DFT results

compound & theory & remark & thermal conductivity at 100 K [W m⁻¹ K⁻¹] & thermal conductivity at 150 K [W m⁻¹ K⁻¹] & thermal conductivity at 200 K [W m⁻¹ K⁻¹] & thermal conductivity at 250 K [W m⁻¹ K⁻¹] & thermal conductivity at 400 K [W m⁻¹ K⁻¹] & thermal conductivity at 500 K [W m⁻¹ K⁻¹] \\
\hline
a-Zr$_{0.62}$Ni$_{0.21}$Cu$_{0.17}$ & r²SCAN & a learned potential made the glass; this method failed its lab check & 2.03 & 2.84 & 3.62 & 4.39 & 6.70 & 8.26 \\
non-crystalline Ni$_{0.51}$Si$_{0.21}$N$_{0.28}$ & r²SCAN & a learned potential made the glass; the alloy has partly unmixed; this method failed its lab check & 1.29 & 1.84 & 2.33 & 2.80 & 4.14 & 5.03 \\